Computed values

monoclinic ScPtP (space group P2_1/m, #11); r²SCAN; ħω_p: 1.86 eV; square root of the mean-square Fermi velocity: 3.37 ×10⁵ m/s; figure of merit ρ_0λ: 50.0 ×10⁻¹⁶ Ω m²; lowest plasma frequency ω_p: 1.42 eV; maximum plasma frequency: 2.48 eV; ρλ along the most favorable axis: 29.0 ×10⁻¹⁶ Ω m²
tetragonal MgCo4P2 (space group P4_2/mnm, #136); r²SCAN; ħω_p: 2.66 eV; square root of the mean-square Fermi velocity: 2.34 ×10⁵ m/s; figure of merit ρ_0λ: 17.9 ×10⁻¹⁶ Ω m²; lowest plasma frequency ω_p: 2.28 eV; maximum plasma frequency: 3.29 eV; ρλ along the most favorable axis: 13.4 ×10⁻¹⁶ Ω m²
tetragonal LaPtCuIn2 (space group P4/nmm, #129); r²SCAN; ħω_p: 4.65 eV; square root of the mean-square Fermi velocity: 5.16 ×10⁵ m/s; figure of merit ρ_0λ: 12.7 ×10⁻¹⁶ Ω m²; lowest plasma frequency ω_p: 3.45 eV; maximum plasma frequency: 5.15 eV; ρλ along the most favorable axis: 10.3 ×10⁻¹⁶ Ω m²
hexagonal Nb2Co3Si (space group P6_3/mmc, #194); r²SCAN; ħω_p: 2.41 eV; square root of the mean-square Fermi velocity: 1.69 ×10⁵ m/s; figure of merit ρ_0λ: 15.8 ×10⁻¹⁶ Ω m²; lowest plasma frequency ω_p: 2.28 eV; maximum plasma frequency: 2.65 eV; ρλ along the most favorable axis: 13.0 ×10⁻¹⁶ Ω m²
orthorhombic NiIr2Pt (space group Pmm2, #25); r²SCAN; ħω_p: 5.81 eV; square root of the mean-square Fermi velocity: 3.89 ×10⁵ m/s; figure of merit ρ_0λ: 6.34 ×10⁻¹⁶ Ω m²; lowest plasma frequency ω_p: 5.06 eV; maximum plasma frequency: 6.26 eV; ρλ along the most favorable axis: 5.64 ×10⁻¹⁶ Ω m²
monoclinic Sr3Au2P4 (space group C2/m, #12); r²SCAN; ħω_p: 2.93 eV; square root of the mean-square Fermi velocity: 4.64 ×10⁵ m/s; figure of merit ρ_0λ: 31.3 ×10⁻¹⁶ Ω m²; lowest plasma frequency ω_p: 1.22 eV; maximum plasma frequency: 4.00 eV; ρλ along the most favorable axis: 20.4 ×10⁻¹⁶ Ω m²
tetragonal LaNiRhGa2 (space group P4/nmm, #129); r²SCAN; ħω_p: 4.51 eV; square root of the mean-square Fermi velocity: 4.73 ×10⁵ m/s; figure of merit ρ_0λ: 11.9 ×10⁻¹⁶ Ω m²; lowest plasma frequency ω_p: 3.24 eV; maximum plasma frequency: 5.02 eV; ρλ along the most favorable axis: 9.44 ×10⁻¹⁶ Ω m²
tetragonal CrCo14Ni (space group P4/mmm, #123); r²SCAN; ħω_p: 4.69 eV; square root of the mean-square Fermi velocity: 3.72 ×10⁵ m/s; figure of merit ρ_0λ: 9.67 ×10⁻¹⁶ Ω m²; lowest plasma frequency ω_p: 4.46 eV; maximum plasma frequency: 4.80 eV; ρλ along the most favorable axis: 9.39 ×10⁻¹⁶ Ω m²
monoclinic In2Ga3Bi2 (space group C2/m, #12); r2SCAN+rVV10; ħω_p: 6.72 eV; square root of the mean-square Fermi velocity: 10.1 ×10⁵ m/s; figure of merit ρ_0λ: 11.8 ×10⁻¹⁶ Ω m²; lowest plasma frequency ω_p: 5.58 eV; maximum plasma frequency: 7.37 eV; ρλ along the most favorable axis: 10.2 ×10⁻¹⁶ Ω m²
tetragonal Nb5Cu (space group P4/mmm, #123); r²SCAN; ħω_p: 5.88 eV; square root of the mean-square Fermi velocity: 4.76 ×10⁵ m/s; figure of merit ρ_0λ: 7.28 ×10⁻¹⁶ Ω m²; lowest plasma frequency ω_p: 4.63 eV; maximum plasma frequency: 6.42 eV; ρλ along the most favorable axis: 6.02 ×10⁻¹⁶ Ω m²
orthorhombic Co2ZnIn (space group Pmmm, #47); r²SCAN; ħω_p: 6.37 eV; square root of the mean-square Fermi velocity: 7.83 ×10⁵ m/s; figure of merit ρ_0λ: 11.3 ×10⁻¹⁶ Ω m²; lowest plasma frequency ω_p: 6.14 eV; maximum plasma frequency: 6.73 eV; ρλ along the most favorable axis: 10.3 ×10⁻¹⁶ Ω m²
rhombohedral Ca2Pd6ZnB (space group R-3m, #166); r²SCAN; ħω_p: 3.57 eV; square root of the mean-square Fermi velocity: 5.67 ×10⁵ m/s; figure of merit ρ_0λ: 22.9 ×10⁻¹⁶ Ω m²; lowest plasma frequency ω_p: 3.37 eV; maximum plasma frequency: 3.93 eV; ρλ along the most favorable axis: 18.2 ×10⁻¹⁶ Ω m²